Ta2VF12 (space group P-1); r²SCAN+U+rVV10 and HSE06; static permittivity: 5.0
Tl4BiCl7 (space group C2/m); r²SCAN+rVV10 shifted to the HSE06 gap; calculated onset above band gap: 0.34 eV; onset of direct absorption at 10 per μm: 2.90 eV; direct absorption at 589 nm: 0.00 per μm; efficiency of an ideal solar cell 0.5 μm thick by direct absorption: 7.6 %
ordered MnAs0.5P0.5 (space group Pmma, orthorhombic); r²SCAN; permittivity at 633 nm (ε1): -5.3; permittivity at 633 nm (ε2): 14
KCaBiF6 (space group P-6, hexagonal); r²SCAN; electron mass (in the ab plane): 3.6 m_e; electron mass (along c): 0.82 m_e